{"compound": "RbBr", "space_group": "Pm-3m", "method": "PET-MAD-S 1.6 (machine-learned potential)", "unit cell volume [Å³]": 70.89, "number of atoms in the cell": 2, "volume per atom [Å³]": 35.45}
{"compound": "Cd4HfSiO8", "space_group": "P2/m", "method": "PBEsol", "conventional cell volume [Å³]": 167.4, "number of atoms in the cell": 14, "volume per atom [Å³]": 11.96}
{"compound": "LiZrNO", "space_group": "P6̄m2", "method": "PBEsol", "conventional cell volume [Å³]": 48.18, "number of formula units Z": 1}
{"compound": "LaLuO₃", "space_group": "R3̄c", "method": "SCAN", "conventional cell volume (hexagonal axes, Z = 6) [Å³]": 441.1}
{"compound": "CaRu2SiGe", "space_group": "I4mm", "method": "LAK", "unit cell volume [Å³]": 179.1, "number of formula units Z": 2, "volume per atom [Å³]": 17.91}
{"compound": "Ag₁₀PtAu", "space_group": "Fmmm", "method": "r2SCAN", "volume of the unit cell [Å³]": 819.3, "number of formula units Z": 4}
{"compound": "Cs₂AgNbSe₄", "space_group": "Fddd", "method": "r2SCAN", "unit cell volume [Å³]": 2315, "number of atoms in the cell": 64}
{"compound": "In₂GaAs₃", "space_group": "Cmc2₁", "method": "PBEsol", "cell volume V (24 atoms) [Å³]": 630.4, "volume per atom [Å³]": 26.26}
{"compound": "V₄IBr₇", "space_group": "P3m1", "method": "rVV10", "remark": "not the ground state", "unit-cell volume [Å³]": 320.6, "number of formula units Z": 1}
{"compound": "C15 LuAl₂", "method": "LDA", "cell volume [Å³]": 438.0, "number of atoms in the cell": 24, "volume per atom [Å³]": 18.25}
{"compound": "Zr₃GeP", "space_group": "Cmcm", "method": "r2SCAN", "volume of the conventional unit cell [Å³]": 401.7, "number of formula units Z": 4}
{"compound": "K₂HgF₂Cl₂", "space_group": "I4/mmm", "method": "PBEsol", "volume of the conventional unit cell (14 atoms) [Å³]": 370.6}